DFT results

Compound & Symmetry & System & Method & Result \\
\hline
delafossite CuAlO₂ & R3̄m & tantalum substitutional on copper, 6.25% Ta doping & r2SCAN+D3(BJ)-ATM & net spin moment of the cell 2 μB; largest spin moment on one atom 0.583 μB \\
SrNbO2N & Ima2 & holes & HSE06 + SOC & Seebeck coefficient at 600 K (doping 1e+18 per cm³) 645 μV/K; Seebeck coefficient at 600 K (doping 1e+19 per cm³) 447 μV/K; Seebeck coefficient at 600 K (doping 1e+20 per cm³) 251 μV/K; Seebeck coefficient at 600 K (doping 1e+21 per cm³) 77 μV/K \\
aluminium diboride-type YB₂ (101̄1) covered by La (001) & - & - & r2SCAN+rVV10 & work of separation 2.23 J/m²; work of adhesion (at most twice the metal's surface energy) 1.68 J/m²; contact angle 0 degrees; spacing 2.36 Å \\
C₁₂H₁₉CuN₅O₂S & P1̄ & - & r2SCAN+rVV10 & nearest neighbours (O–H) 1.04 Å; nearest neighbours (C–H) 1.09 Å; nearest neighbours (C–N) 1.17 Å; nearest neighbours (O–N) 1.29 Å; nearest neighbours (C–S) 1.64 Å; nearest neighbours (Cu–N) 1.96 Å \\